Calculated properties

Compound; Space group; Method; Remark; Result
trigonal Cs2NaNiBr6; P-3m1; r2SCAN+U+rVV10; -; total magnetic moment per formula unit 1.0 μB
hexagonal dichromium phosphide; P-62m; r2SCAN+rVV10; -; magnetic moment 0.97 μB per formula unit
tetragonal Ti3VGa4; P4/mmm; PBE; -; magnetic moment 0.00 μB/formula unit
hexagonal Laves phase Be2Fe; -; SCAN; -; magnetic moment 2.09 μB per formula unit
monoclinic Ca7BeZr12O32; Cm; r2SCAN; -; total magnetic moment 0.00 μB per formula unit
Ba4Ge2O; P21/m; r2SCAN; -; magnetic moment 0.00 μB per formula unit
trigonal thallium bismuth ditelluride; P-3m1; r2SCAN+rVV10; -; total magnetic moment per formula unit 0.00 μB
MnFePBr; Pmm2; rVV10; another spin order may be lower; total magnetic moment 3.86 μB per formula unit
tetragonal NbCrIr6; P4/mmm; LDA+SOC; another spin order may be lower; total spin moment 1.15 μB per formula unit
LaFeNi4; P-6m2; PBE; -; magnetic moment 3.81 μB per formula unit
monoclinic Cr3MnSe4; P2/m; r2SCAN; not the ground state; total spin moment 15.66 μB per formula unit
La8PdAs3Te4; R-3m; r2SCAN+rVV10; -; total magnetic moment 1.77 μB/formula unit
monoclinic CoRhF6; C2; r2SCAN+U; -; total magnetic moment per formula unit 4.0 μB
rhombohedral Cr3Mn3Ni16Si7; R3m; r2SCAN; -; total magnetic moment per formula unit 9.15 μB
monoclinic Sc2Zr; C2/m; r2SCAN; the magnetic order is undecided; magnetic moment per formula unit 0.60 μB
Sr2FeNbO6; I4/m; vdW-DF2; not the ground state; magnetic moment per formula unit 5.0 μB